tetragonal ordered Sc$_{3}$Ga$_{0.5}$Al$_{0.5}$C in No. 123 by GGA-PBEsol => cell volume V (10 atoms) 176.4 Å³
NiPd in R-3m by GGA-PBE => cell volume V (hexagonal axes, Z = 6) 160.0 Å³
hexagonal ScRhGe in No. 189 by r2SCAN+rVV10 => cell volume V (9 atoms) 146.3 Å³
monoclinic InSb$_{2}$Se in No. 11 by r2SCAN+rVV10 => cell volume V (8 atoms) 228.4 Å³
tetragonal Pb$_{2}$TiSnO$_{6}$ in No. 123 by BLYP+U => cell volume V 138.3 Å³, number of formula units Z 1
cubic Cu$_{6}$MoO$_{8}$ in No. 200 by HSE => cell volume V 161.5 Å³, number of formula units Z 1
tetragonal La$_{2}$VIr$_{3}$P$_{4}$ in No. 115 by r²SCAN => cell volume V (10 atoms) 173.3 Å³, volume per atom 17.33 Å³
hexagonal TiSi in No. 194 by PET-OMAD-S (machine-learned potential) => cell volume V 58.43 Å³, number of atoms in the cell 4
fcc Ca in No. 225 by r²SCAN => cell volume V 172.5 Å³, number of atoms in the cell 4
monoclinic IrCu$_{2}$ in No. 12 by LDA => cell volume V (12 atoms) 145.8 Å³, volume per atom 12.15 Å³
tetragonal Ba$_{2}$In in No. 140 by PET-MAD-S 1.6 (machine-learned potential) => cell volume V 575.2 Å³, number of atoms in the cell 12
tetragonal HgCd$_{4}$S$_{5}$ in No. 82 by GGA-PBEsol => cell volume V 499.0 Å³, number of formula units Z 2
cubic Sr$_{2}$ZrPdO$_{6}$ in No. 225 by HSE => cell volume V (Z = 4) 514.3 Å³, volume per atom 12.86 Å³
trigonal In$_{2}$NSb in No. 156 by PET-OMat-S (machine-learned potential) => cell volume V 278.7 Å³, number of atoms in the cell 12, volume per atom 23.23 Å³
cubic AsTe in No. 225 by GGA-PBEsol => cell volume V 199.7 Å³, number of atoms in the cell 8, volume per atom 24.96 Å³
tetragonal LiTi$_{4}$Ta$_{14}$Re$_{16}$Bi$_{4}$ in No. 123 by r²SCAN => cell volume V (Z = 1) 693.4 Å³, volume per atom 17.78 Å³